formula & symmetry & case & theory & remark & result \\
\hline
MoSe$_2$(0001) covered by TiSi(110) & - & - & r2SCAN+rVV10 with HSE06 band edges & this method failed a lab check: a barrier's change between two metals on one substrate & electron Schottky barrier 0.39 eV; hole Schottky barrier 1.01 eV \\
Cd$_2$Mn$_3$O$_8$ & C2/m, No. 12 & - & Boltzmann equation in r2SCAN+U & without scattering by spins & κ$_L$,max/κ$_L$,min at room temperature from the r²SCAN+U phonon BTE 1.51; lowest directional κ$_L$ at room temperature (r²SCAN+U) 8.29 W m-1 K-1; average lattice thermal conductivity at room temperature from the Boltzmann transport equation with r2SCAN+U 10.38 W m-1 K-1 \\
RbLiCuF$_6$ & Imma, No. 74 & - & r2SCAN & - & average Rb Bader charge 0.94 e; average Li Bader charge 0.92 e; average Cu Bader charge 1.81 e; average F Bader charge -0.61 e \\
CaIn$_2$HfO$_6$(01-12) & R3, No. 146 & outermost layer 2 O, subsurface CaHf, from the bulk band edges & HSE06 & - & CBM depth below vacuum 2.20 eV \\